DFT results

According to r2SCAN, As1 Ni12 Sn3 in P4/mmm, tetragonal has a computed band gap in the presence of spin-orbit coupling of 0.00 eV. At the HSE06 level, Mn1 Nd1 O1 Sb1 in P4/nmm, tetragonal (remark: 4f levels left out) shows a computed minimum direct band gap of 1.46 eV and a computed band gap in the presence of spin-orbit coupling of 1.00 eV.